Simulation summary

compound & space group & theory & result \\
\hline
Ni$_{2}$LaB$_{2}$ & #15 & r²SCAN & interband imaginary permittivity ε″ at 3 eV 11; interband imaginary permittivity ε″ at 5 eV 8.1 \\
InAgLa & #187 & r²SCAN & interband imaginary permittivity ε″ at 3 eV 8.4; interband imaginary permittivity ε″ at 5 eV 5.2 \\
YbCeSe$_{3}$ & #63 & r2SCAN+rVV10 & interband imaginary permittivity ε″ at 3 eV 4.2; interband imaginary permittivity ε″ at 5 eV 9.3 \\
Y6Ir2AuTe3 & C2/m & r2SCAN+rVV10 & interband imaginary permittivity ε″ at 0.5 eV 38; interband imaginary permittivity ε″ at 0.75 eV 23; interband imaginary permittivity ε″ at 1 eV 14; interband imaginary permittivity ε″ at 1.25 eV 13; interband imaginary permittivity ε″ at 1.5 eV 12; interband imaginary permittivity ε″ at 2 eV 4.6 \\
TaRuRhGa & I-4m2 & r²SCAN & interband imaginary permittivity ε″ at 3 eV 31; interband imaginary permittivity ε″ at 5 eV 14 \\
SnCo$_{3}$B & #221 & r²SCAN & interband imaginary permittivity ε″ at 0.5 eV 21; interband imaginary permittivity ε″ at 0.75 eV 19; interband imaginary permittivity ε″ at 1 eV 11; interband imaginary permittivity ε″ at 1.25 eV 15; interband imaginary permittivity ε″ at 1.5 eV 19; interband imaginary permittivity ε″ at 2 eV 17 \\
Sc$_{3}$As$_{2}$ & #62 & r²SCAN & interband imaginary permittivity ε″ at 3 eV 12; interband imaginary permittivity ε″ at 5 eV 8.8 \\
Ga$_{5}$Ti$_{3}$ & #63 & r²SCAN & interband imaginary permittivity ε″ at 0.5 eV 59; interband imaginary permittivity ε″ at 0.75 eV 44; interband imaginary permittivity ε″ at 1 eV 35; interband imaginary permittivity ε″ at 1.25 eV 28; interband imaginary permittivity ε″ at 1.5 eV 24; interband imaginary permittivity ε″ at 2 eV 19 \\
TaNiPdPt & I-4m2 & r²SCAN & interband imaginary permittivity ε″ at 0.5 eV 1.4; interband imaginary permittivity ε″ at 0.75 eV 15; interband imaginary permittivity ε″ at 1 eV 21; interband imaginary permittivity ε″ at 1.25 eV 27; interband imaginary permittivity ε″ at 1.5 eV 23; interband imaginary permittivity ε″ at 2 eV 28 \\
Ni$_{2}$YSi$_{2}$ & #139 & r²SCAN & interband imaginary permittivity ε″ at 3 eV 9.9; interband imaginary permittivity ε″ at 5 eV 7.8 \\
In$_{2}$Pd$_{3}$Sc$_{2}$ & #166 & r²SCAN & interband imaginary permittivity ε″ at 3 eV 12; interband imaginary permittivity ε″ at 5 eV 10 \\
AlGaPd$_{6}$ & #65 & r²SCAN & interband imaginary permittivity ε″ at 0.5 eV 34; interband imaginary permittivity ε″ at 0.75 eV 36; interband imaginary permittivity ε″ at 1 eV 42; interband imaginary permittivity ε″ at 1.25 eV 37; interband imaginary permittivity ε″ at 1.5 eV 32; interband imaginary permittivity ε″ at 2 eV 20 \\
AlAgPdHf & #216 & r²SCAN & interband imaginary permittivity ε″ at 3 eV 10; interband imaginary permittivity ε″ at 5 eV 11 \\
La3CuN & P4/mbm & r2SCAN+rVV10 & interband imaginary permittivity ε″ at 3 eV 8.0; interband imaginary permittivity ε″ at 5 eV 6.0 \\
InAuPd$_{2}$ & #51 & r²SCAN & interband imaginary permittivity ε″ at 0.5 eV 48; interband imaginary permittivity ε″ at 0.75 eV 36; interband imaginary permittivity ε″ at 1 eV 24; interband imaginary permittivity ε″ at 1.25 eV 20; interband imaginary permittivity ε″ at 1.5 eV 17; interband imaginary permittivity ε″ at 2 eV 15 \\
WTi$_{3}$B$_{4}$ & #6 & r²SCAN & interband imaginary permittivity ε″ at 0.5 eV 50; interband imaginary permittivity ε″ at 0.75 eV 28; interband imaginary permittivity ε″ at 1 eV 21; interband imaginary permittivity ε″ at 1.25 eV 21; interband imaginary permittivity ε″ at 1.5 eV 21; interband imaginary permittivity ε″ at 2 eV 20 \\